C6H17Cl2N3O5Pt (P-1, triclinic) by r2SCAN+rVV10 => electron mass (at 13° from a) 12 m_e, electron mass (at 10° from the normal to the ac plane) 28 m_e
ordered Na0.5Li0.5YS2 (Imma, orthorhombic) by r²SCAN => electron mass (along b) 0.51 m_e, electron mass (along a) 0.52 m_e, electron mass (along c) 0.53 m_e
TbYAg2Se4 (Cmm2, orthorhombic) by r²SCAN => electron mass (along c) 0.37 m_e, electron mass (along a) 0.43 m_e, electron mass (along b) 0.48 m_e
Dy6SeO12 (R-3) by r²SCAN => electron mass (in the ab plane) 0.90 m_e, electron mass (along c) 1.4 m_e
CsCaErBr6 (P312, trigonal) by r2SCAN+rVV10 => electron mass (in the ab plane) 3.6 m_e, electron mass (along c) 5.4 m_e
K3Sc3ZrSe8 (R-3m) by r2SCAN+rVV10 => electron mass (in the ab plane) 0.73 m_e, electron mass (along c) 1.6 m_e
NaTl3(SeO3)2 (P-3m1, trigonal) by r²SCAN => electron mass (in the ab plane) 1.5 m_e, electron mass (along c) 0.85 m_e
MgP4O6Cl10 (P-1, triclinic) by r2SCAN+rVV10 => electron mass (at 15° from the normal to the ac plane) 9.9 m_e, electron mass (at 5° from c) 12 m_e, electron mass (at 15° from a) 47 m_e
ZnMnTeO6 (P-31c, trigonal) by r2SCAN+U => electron mass (in the ab plane) 2.3 m_e, electron mass (along c) 3.7 m_e
Ca5Y3Mn3Ti5O24 (P1, triclinic) by r2SCAN+U => electron mass (at 8° from [110]) 1.2 m_e, electron mass (at 10° from [1−10]) 2.4 m_e, electron mass (along c) 12 m_e
CaDyCuSe3 (Cmcm) by r²SCAN => electron mass (along a) 0.35 m_e, electron mass (along c) 1.1 m_e, electron mass (along b) 1.4 m_e
FrPb2Cl5 (I4/mcm, tetragonal) by r2SCAN+rVV10 => electron mass (in the ab plane) 0.55 m_e, electron mass (along c) 7.6 m_e
Sr6FeN5 (P6_3/mcm, hexagonal) by r²SCAN => electron mass (in the ab plane) 2.3 m_e
K2Sb4O11 (C2/m, monoclinic) by r²SCAN => electron mass (at 16° from [101]) 0.37 m_e, electron mass (along b) 0.39 m_e, electron mass (at 32° from c) 0.47 m_e
HoSeF (Pnma, orthorhombic) by r²SCAN => electron mass (along b) 0.33 m_e, electron mass (along c) 1.8 m_e, electron mass (along a) 2.0 m_e
C15H11BF2N2 (C2/c, monoclinic) by r2SCAN+rVV10 => electron mass (along a) 1.4 m_e, electron mass (normal to the ab plane) 27 m_e, electron mass (along b) 30 m_e
Mn2V3Sb(PO4)6 (P1) by r2SCAN+U => electron mass (at 2° from b) 28 m_e
K5V3F14 (Cccm, orthorhombic) by r2SCAN+U => electron mass (along b) 33 m_e, electron mass (along a) 33 m_e
KBrF (I4/mmm, tetragonal) by r2SCAN+rVV10 => electron mass (in the ab plane) 2.6 m_e, electron mass (along c) 0.70 m_e
Ti(AsO4)F (C2/c, monoclinic) by r²SCAN => electron mass (at 2° from c) 2.2 m_e, electron mass (along b) 3.5 m_e, electron mass (at 2° from the normal to the bc plane) 4.1 m_e
TlAg2PdF8 (Cmmm, orthorhombic) by r²SCAN => electron mass (along a) 0.46 m_e, electron mass (along c) 6.5 m_e, electron mass (along b) 11 m_e
CrPSe4 (C2/m) by r2SCAN+rVV10 => electron mass (along b) 0.42 m_e, electron mass (at 7° from the normal to the bc plane) 0.58 m_e, electron mass (at 7° from c) 2.5 m_e
Na2CaNbF8 (I-4m2, tetragonal) by r²SCAN => electron mass (in the ab plane) 13 m_e, electron mass (along c) 48 m_e
Li4Nb3V3Sb2O16 (Cm, monoclinic) by r2SCAN+U => electron mass (along b) 2.4 m_e, electron mass (along a) 9.2 m_e